Calculated properties

Within DFT (r2SCAN), NbSbO5 in C2/c is found to have a net magnetic moment of 0.00 μB per formula unit.
Within DFT (LDA), FeCoAl2 in P4/mmm is found to have a net magnetic moment of 0.35 μB per formula unit.
Within DFT-PBE, MnSn2 in I4/mcm (remark: in its own antiferromagnetic order) is found to have a net magnetic moment of 0.00 μB per formula unit.
Within MS1, Zr2CrIr in Cmmm (remark: another spin order may be lower) is found to have a net magnetic moment of 1.06 μB per formula unit.
V4SiS8 in F-43m was studied in DFT-PBEsol (remark: other calculations of this phase find no net moment), where its net magnetic moment equals 1.69 μB per formula unit.
Within DFT-PBEsol, Nd2Ru3Fe3Si4 in P2/m (remark: another spin order may be lower) is found to have a net magnetic moment of 9.40 μB per formula unit.
Mg2Zr in I4/mmm was studied in DFT-PBEsol, where its net magnetic moment equals 0.00 μB per formula unit.
Within DFT (r2SCAN), Mg6NiO8 in Cmmm is found to have a net magnetic moment of 0.00 μB per formula unit.
Within DFT (r2SCAN), PbTa7O19 in P-6c2 is found to have a net magnetic moment of 0.00 μB per formula unit.
chalcopyrite NaPN2 in I-42d was studied in r2SCAN+rVV10, where its net magnetic moment equals 0.00 μB per formula unit.
Within HSE06+D3, Ga2SiTe in I-42d is found to have a net magnetic moment of 0.00 μB per formula unit.
Within DFT (r2SCAN), MgInCrS4 in Imma is found to have a net magnetic moment of 0.00 μB per formula unit.
Co4AgPd in P4/mmm was studied in DFT (LDA) (remark: another spin order may be lower), where its net magnetic moment equals 6.87 μB per formula unit.
EuAgSeF in P4/nmm was studied in DFT (r2SCAN), where its net magnetic moment equals 6.99 μB per formula unit.
Within revPBE, AuCoIn in P6_3/mmc (remark: another spin order may be lower) is found to have a net magnetic moment of 0.88 μB per formula unit.
Sc4AsS3 in I4/mmm was studied in r2SCAN+rVV10, where its net magnetic moment equals 0.00 μB per formula unit.
Within DFT (r2SCAN), Ca3InO in Pm-3m (remark: the magnetic order is undecided) is found to have a net magnetic moment of 0.31 μB per formula unit.
Within r2SCAN+U+rVV10, In2VCl2F2 in C2/m is found to have a net magnetic moment of 0.00 μB per formula unit.
USn in I4_1/amd was studied in DFT-PBEsol (remark: another spin order may be lower), where its net magnetic moment equals 2.40 μB per formula unit.
BaLaCoO4 in I4mm was studied in PBEsol+SOC (remark: other calculations of this phase find no net moment), where its net magnetic moment equals 2.54 μB per formula unit.
Within DFT (r2SCAN), AgMnTiS4 in Imma is found to have a net magnetic moment of 0.00 μB per formula unit.
LiAg2F6 in Pc was studied in DFT (r2SCAN) (remark: the magnetic order is undecided), where its net magnetic moment equals 0.00 μB per formula unit.
BaCaPd4Si4 in Pmma was studied in DFT (r2SCAN), where its net magnetic moment equals 0.00 μB per formula unit.
Within DFT (r2SCAN), HgZnO2 in R-3m is found to have a net magnetic moment of 0.00 μB per formula unit.